Computed values

| crystal | space group | case | theory | remark | result |
|---|---|---|---|---|---|
| ScCu5Al7 | No. 44 | - | r2SCAN | - | mean interband ε2 from 800 to 2500 nm 42 |
| Pd2Au2Zn | No. 12 | - | r2SCAN | - | interband ε2 (0.5 eV) 59; interband ε2 (0.75 eV) 25; interband ε2 (1 eV) 18; interband ε2 (1.25 eV) 17; interband ε2 (1.5 eV) 16; interband ε2 (2 eV) 14 |
| TaCu2Zn3 | No. 123 | - | r2SCAN | - | resistivity times mean free path, ρλ (along c) 14.21 10⁻¹⁶ Ω m² |
| Li3PtPd8 | No. 166 | - | HSE06 | - | calculated band gap 0.00 eV |
| MgTaRu2 | No. 225 | 99Ru Mössbauer spectroscopy | r2SCAN | - | isomer shift against Ru metal (Ru) -0.17 mm/s; quadrupole coupling (Ru) 0.00 mm/s |
| HfZrI2Br2Cl2 | No. 5 | - | TM | doubtful: it includes the strain energy of another functional's geometry | energy of formation -1.53 eV/atom |
| MnPtSbO6 | C2/c | - | r²SCAN+U | without LO-TO splitting | top optical phonon 658 cm-1 |
| CTe2 | No. 136 | - | optPBE-vdW | - | volume 39.1 Å³/atom |
| RbAg2PSe2S2 | No. 5 | - | r²SCAN+rVV10 | - | nearest neighbours (P–S) 2.06 Å; nearest neighbours (P–Se) 2.22 Å; nearest neighbours (Ag–S) 2.49 Å; nearest neighbours (Rb–S) 3.31 Å |
| beta-NaFeO2-type ZnGeN2 | - | (001) biaxial strain, ε = +1.5% | SOGGA11 | - | energy relative to the unstrained cell 5.557 meV/atom; mean in-plane stress, positive in tension 5.410 GPa |
| GaZrBr7 | Pc | - | r²SCAN+rVV10 | - | elastic constant (C11) 15.1 GPa; elastic constant (C12) 3.5 GPa; elastic constant (C13) 5.2 GPa; elastic constant (C22) 30.1 GPa; elastic constant (C23) 4.2 GPa; elastic constant (C33) 17.4 GPa |
| InGaAl3P5 | No. 44 | (001) biaxial strain, ε = +1% | HSE06 | - | calculated band gap 2.27 eV |